Simulation summary

r2SCAN with HSE06 band edges run on Ba3Zr2O7 (space group I4/mmm), interstitial H, in the growth that favours it most finished: formation energy with Fermi level at valence band top (charge +1) = -1.73 eV, formation energy with Fermi level at valence band top (charge -1) = 4.85 eV